First-principles data

Within HSEsol, Cd2Ru3O8 [C2/m] (remark: doubtful) is found to have a V/N of 11.7 Å3/atom.
Within r²SCAN+D3(BJ)-ATM, the neutral sulfur self-interstitial in Hg₃Cd₃S₅Se [P1] (pure-element reservoirs, 36-atom supercell) is found to have a defect formation enthalpy ΔH_f of 1.29 eV.
Within r²SCAN+rVV10, C₁₀H₈N₂O₇P₂Sn₃ [P1̄] is found to have an energy above the convex hull of 174 meV atom⁻¹, a cohesive energy E_c of 5.14 eV per atom, a theoretical density of 2.91 g/cm^3 and a DFT+SOC formation energy of -0.678 eV per atom.
beryllium cadmium tin phosphide (BeCdSn₂P₄) [I4̄] was studied in r²SCAN + spin-orbit coupling, where its intrinsic S at T = 600 K (DOS scattering model) equals -500 uV/K and its intrinsic S at T = 900 K (DOS scattering model) equals -315 uV/K.
Within rVV10, copper(II) carbodiimide [P2₁/c] is found to have an average nearest-neighbor distance at the 2-coordinate Cu site of 2.081 Å.
rubidium lithium lanthanum hydride (Rb₂LiLaH₆) [Fm3̄m] was studied in r²SCAN+U ΔSCF, scaled to measurement, where its predicted lowest Ce³⁺ 4f → 5d excitation energy equals 2.09 eV.
Within DFT (r2SCAN), Mn3TeO6 [R-3] is found to have a ΔE_f of -1.68 eV per atom.
A neutral Zr vacancy (next to 4 C and 2 N) in Zr3Nb5C4N4 [P1] (32-atom cell, from the pure elements) was studied in DFT (r2SCAN), where its defect formation enthalpy ΔH_f equals 5.20 eV.
Within DFT (r2SCAN), Hg₃AsO₄Br [P2₁3] is found to have a band gap pressure coefficient of 37.2 meV/GPa, a calculated change in band gap per unit volumetric strain of -2.26 eV, a calculated volume deformation potential of the minimum direct band gap of -2.33 eV and a bulk modulus (K) of 60.7 GPa.
A small hole polaron in strontium niobium oxide (SrNb₂O₄) [Pbcm] was studied in DFT (r2SCAN) (remark: no self-trapped carrier was found), where its self-trapping energy E_ST equals 0.00 eV.
Within r²SCAN+rVV10, Nb2CS2 [R-3m] is found to have a ρλ along the worst axis of 79.8 ×10⁻¹⁶ Ω m².
perovskite lanthanum titanium trioxide [Pnma] was studied in GW (G0W0@HSE06), where its calculated minimum direct band gap equals 2.21 eV, its bandgap calculated with spin–orbit coupling (SOC) equals 2.09 eV, its QP weight at the VBM equals 0.74 and its quasiparticle residue at the bottom of the conduction band equals 0.76. As measured, it has a band gap of 0.2 eV (orthorhombic perovskite, Mott gap) and a band gap of 0.2 eV (orthorhombic perovskite, Pbnm).